CaSi₂B₂O₈ (space group Pnma, no. 62) was studied in r2SCAN, where its energy above the convex hull equals 0.0 meV/atom, its cohesion energy equals 6.57 eV atom⁻¹ and its ρ_calc equals 2.99 g/cc. When it is measured, the density is 2.98 g/cm³ (danburite).
Within r²SCAN+rVV10, NaTlF2 (space group P4/nmm) is found to have an energy above the convex hull of 62 meV/atom, a cohesion energy of 3.69 eV atom⁻¹, a ρ_calc of 6.65 g/cc and a DFT+SOC formation energy of -2.330 eV atom⁻¹.
AgTeBr (space group P2₁/m, no. 11) was studied in r²SCAN+rVV10, where its energy above the convex hull equals 29 meV/atom, its cohesion energy equals 2.65 eV atom⁻¹, its ρ_calc equals 6.07 g/cc and its DFT+SOC formation energy equals -0.262 eV atom⁻¹.
Within r²SCAN+rVV10, MgMn₂O₈ (space group P3̄m1, no. 164) is found to have an energy above the convex hull of 224 meV/atom, a cohesion energy of 4.37 eV atom⁻¹ and a ρ_calc of 3.04 g/cc.